We ran r2SCAN meta-GGA on tetragonal CoNiPd2 in No. 123 and found that its field gradient Vzz (Co) is -4.50 ×10²¹ V/m², its field gradient's asymmetry (Co) is 0.00, its quadrupole coupling size (Co) is 45.7 MHz, its highest NQR line (Co) is 9.79 MHz, its field gradient Vzz (Ni) is -0.18 ×10²¹ V/m² and its field gradient's asymmetry (Ni) is 0.00. When Sr6YCr(BO3)6 in R-3 is calculated with r2SCAN+U, the nearest neighbours (B–O) is 1.36 Å, the nearest neighbours (Cr–O) is 2.00 Å, the nearest neighbours (Y–O) is 2.27 Å and the nearest neighbours (Sr–O) is 2.53 Å. When tetragonal MgHgCd in No. 107 is calculated with r2SCAN+rVV10, the spin polarisation of the current, negative for the minority spin is 0.00 %, the root-mean-square Fermi velocity is 12.12 10⁵ m/s, the lowest plasma frequency of any direction is 4.81 eV, the resistivity times mean free path is 13.4 10⁻¹⁶ Ω m², the resistivity times mean free path, along the best axis is 11.1 10⁻¹⁶ Ω m² and the resistivity times mean free path, along the worst axis is 23.2 10⁻¹⁶ Ω m². We ran r2SCAN+rVV10 on SiS2-type BeI2 and found that its rms displacement at 298 K (Be, a) is 0.180 Å, its rms displacement at 298 K (Be, b) is 0.174 Å, its rms displacement at 298 K (Be, c) is 0.142 Å, its rms displacement at 298 K (I, a) is 0.182 Å, its rms displacement at 298 K (I, b) is 0.178 Å and its rms displacement at 298 K (I, c) is 0.153 Å.